{"compound": "scandium vanadium oxide (ScV2O6)", "space_group": "Cm, no. 8", "method": "r2SCAN+U and HSE06", "elastic constant C11 [GPa]": 71.2, "elastic constant C12 [GPa]": 9.5, "elastic constant C13 [GPa]": 35.2, "elastic constant C22 [GPa]": 160, "elastic constant C23 [GPa]": 71.5, "elastic constant C33 [GPa]": 112}
{"compound": "C12H10Cl2N2O2", "space_group": "P-1, no. 2", "method": "r2SCAN+rVV10", "me* at 5° from b [m₀]": 3.7, "electron m* at 17° relative to [1−11] [m₀]": 31}
{"compound": "barium strontium aluminum antimonide (BaSr2Al2Sb4)", "space_group": "C2/m, no. 12", "method": "r2SCAN+rVV10", "G [GPa]": 18.2, "Young's modulus [GPa]": 46.3, "Poisson's ratio (μ)": 0.28, "ρ [g cm⁻³]": 4.82, "bulk modulus under hydrostatic loading [GPa]": 34.1, "universal anisotropy factor AU": 0.55}
{"compound": "La0.5Y0.5GaO3/PbTiO3 on SrTiO3(001)", "method": "a dielectric-dependent hybrid with spin–orbit coupling", "barrier height for holes going from the first layer to the second layer [eV]": -1.359, "theoretical Eg(first layer) [eV]": 5.928, "theoretical Eg(second layer) [eV]": 2.410}
{"compound": "gamma-LiBO2", "system": "lithium vacancy, in the growth environment that most promotes this defect", "method": "r2SCAN with HSE06 band edges", "formation energy for EF in the middle of the band gap [eV]": -1.13}
{"compound": "sodium silver neptunium sulfide (Na3AgNp3S8)", "space_group": "R-3m, no. 166", "method": "DFT-HSE06", "theoretical energy band gap [eV]": 1.34}
{"compound": "B4PAsSb2", "space_group": "R3m", "method": "DFT-HSE06", "theoretical energy band gap [eV]": 1.07}
{"compound": "Fe3O2(PO4)2", "space_group": "P21/c, no. 14", "method": "r2SCAN+U", "asymptotic Curie temperature [K]": -286}
{"compound": "NaLiMoCl6", "space_group": "P-31c", "method": "r2SCAN+U", "site-projected magnetic moment of Mo [μB]": 1.47}
{"compound": "scandium sulfide (Sc2S3)", "space_group": "R-3c, no. 167", "system": "(10-10) slab, 7.4 Å thick layer", "method": "HISS", "remark": "doubtful: it includes the strain energy of another functional's geometry", "γ_surf [J/m^2]": 0.63}
{"compound": "interface between palladium and InAlAs2 (110)", "method": "DFT-r2SCAN", "interfacial energy [J/m^2]": -1.58}
{"compound": "TaFe5 intermetallic", "space_group": "F-43m, no. 216", "method": "DFT-r2SCAN", "G [GPa]": 105, "Young's modulus [GPa]": 265, "Poisson's ratio (μ)": 0.26, "ρ [g cm⁻³]": 9.98, "bulk modulus under hydrostatic loading [GPa]": 182, "universal anisotropy factor AU": 0.09}
{"compound": "half-Heusler ScPdBi", "space_group": "F-43m", "method": "DFT-r2SCAN", "single-axis rms displacement u_rms (Sc, 298 K) [angstrom]": 0.085, "single-axis rms displacement u_rms (Pd, 298 K) [angstrom]": 0.086, "single-axis rms displacement u_rms (Bi, 298 K) [angstrom]": 0.079}
{"compound": "Sc3Cu4 intermetallic", "space_group": "I4/mmm, no. 139", "system": "biaxially strained by +1.6% in the (001) plane", "method": "DFT-PBEsol", "mean atomic volume [A^3/atom]": 16.1}
{"compound": "Hf3Pb intermetallic", "space_group": "Cmcm, no. 63", "method": "DFT-PBEsol", "K0 [GPa]": 114}
{"compound": "CaZnSi2O6 clinopyroxene", "system": "oxygen vacancy, 8f (0.14, 0.25, 0.68), growth conditions giving the lowest defect formation energy", "method": "r2SCAN with HSE06 band edges", "remark": "further charges may be stable", "defect formation energy at the valence band maximum (q = +2) [eV]": -4.65, "defect formation energy at the valence band maximum (q = +1) [eV]": -0.55, "defect formation energy at the valence band maximum (q = 0) [eV]": 2.32}
{"compound": "Ba2ZnBiP", "space_group": "P21/m", "method": "r2SCAN shifted to the HSE06 gap with spin–orbit coupling", "RI at 589 nm (along b)": 2.92, "index of refraction at 589 nm for light polarized 4° from the c-axis": 3.25, "refractive index at 589 nm for light polarized almost perpendicular to the bc plane": 3.61}
{"compound": "manganese(II) fluoride (100) [P42/mnm] deposited on RbLuSe2 (10-11) [R-3m]", "method": "r2SCAN+rVV10 with HSE06 band edges", "barrier height for holes going from the film to the substrate [eV]": -1.70, "barrier height for electrons going from the substrate to the film [eV]": 0.46}
{"compound": "barium hafnium oxide (Ba6HfO8)", "space_group": "Fm-3m, no. 225", "system": "conduction electrons", "method": "HSE06 with spin–orbit coupling", "absolute Seebeck coefficient S(T = 600 K) at doping level N = 1e+18 cm⁻³ [uV/K]": -528, "absolute Seebeck coefficient S(T = 600 K) at doping level N = 1e+19 cm⁻³ [uV/K]": -332, "absolute Seebeck coefficient S(T = 600 K) at doping level N = 1e+20 cm⁻³ [uV/K]": -160, "absolute Seebeck coefficient S(T = 600 K) at doping level N = 1e+21 cm⁻³ [uV/K]": -93}
{"compound": "PdCuSn4", "space_group": "I4/mcm", "method": "DFT-r2SCAN", "plasma energy ħω_p [eV]": 5.28, "RMS Fermi velocity [×10⁵ m/s]": 8.10, "ρ0λ product [×10⁻¹⁶ Ω m²]": 15.1, "smallest principal plasma frequency [eV]": 4.74, "maximum plasma energy ħω_p [eV]": 6.22, "ρ × λ (best axis) [×10⁻¹⁶ Ω m²]": 11.4}
{"compound": "hafnium aluminum carbide (Hf3Al3C)", "space_group": "Fd-3m, no. 227", "method": "DFT-r2SCAN", "ΔEf [eV atom⁻¹]": -0.59}
{"compound": "PrH2I", "space_group": "R-3m, no. 166", "method": "r2SCAN+rVV10", "principal EFG component Vzz at the I site [×10²¹ V/m²]": 7.57, "electric field gradient asymmetry η at the iodine nucleus": 0.00, "absolute value of eQV_zz/h at the iodine nucleus [MHz]": 126, "highest-frequency I NQR line [MHz]": 37.8}
{"compound": "C12H10Br2Se2", "space_group": "P21", "method": "r2SCAN+rVV10", "ΔEf [eV atom⁻¹]": 0.01}
{"compound": "Ba4Si3O10", "space_group": "Cmce, no. 64", "method": "r2SCANh", "theoretical energy band gap [eV]": 5.53}
{"compound": "copper aluminum germanide (Cu8Al2Ge)", "space_group": "C2/m, no. 12", "method": "DFT-r2SCAN", "electron occupation of the 4p subshell per germanium atom": 3.5, "germanium 4p band centre (filled states only, Fermi level at zero) [eV]": -4.29}
{"compound": "WRhPd intermetallic", "space_group": "Cmcm, no. 63", "method": "DFT-r2SCAN", "elastic constant C44 [GPa]": 84.9, "elastic constant C55 [GPa]": 98.1, "elastic constant C66 [GPa]": 113}
{"compound": "plutonium vanadium chloride (PuVCl6)", "space_group": "C2/m, no. 12", "method": "r2SCAN+U+rVV10", "site-projected magnetic moment of Pu [μB]": 4.45, "site-projected magnetic moment of V [μB]": 2.01}
{"compound": "zirconium titanium oxide (Zr3TiO8)", "space_group": "I-42m, no. 121", "system": "chlorine-on-oxygen substitution, 8i site at (0.22, 0.22, 0.41), under the growth conditions most favorable for the defect", "method": "r2SCAN with HSE06 band edges", "remark": "further charges may be stable", "defect formation energy at the valence band maximum (q = +1) [eV]": -1.76, "defect formation energy at the valence band maximum (q = 0) [eV]": 2.53}
{"compound": "WMo3S6Se2", "space_group": "Imm2", "method": "rev-vdW-DF2", "mean atomic volume [A^3/atom]": 18.6}
{"compound": "Pb3Bi2Se6", "space_group": "R-3m", "method": "vdW-DF-cx", "total magnetic moment per atom [μ_B/atom]": 0.00}
{"compound": "MgSbS2Br", "space_group": "C2/m, no. 12", "method": "DFT-HSE06", "minimum optical phonon frequency ω_min at the Γ point (imaginary modes negative) [cm-1]": 48.21}
{"compound": "PbZrSi2O7", "space_group": "C2, no. 5", "method": "MS2", "remark": "doubtful", "hole effective mass mh* harmonically averaged over directions [m₀]": 1.868}